First-principles data

We ran PET-OMat-S (machine-learned potential) on trigonal SnSi₅C₆ in P31m and found that its volume of the unit cell is 136.0 Å³ and its number of atoms in the cell is 12.
We ran DFT-r2SCAN on orthorhombic LaCoAl₄ in Pmma and found that its volume of the unit cell (Z = 2) is 217.1 Å³ and its volume per atom is 18.09 Å³.